Computed values

r2SCAN+rVV10 predicts that Cu₂AuBr₄ (space group P-42m) has a net moment of 0.00 μB/atom.